Calculated properties

Q: What does PET-MAD, quasi-harmonic to first order, at constant pressure (on a structure that the potential relaxed and DFT didn't) give for tetragonal AcOOsP (#129)?
A: The constant-pressure heat capacity at room temperature from a machine-learning potential is 89.2 J/(mol K).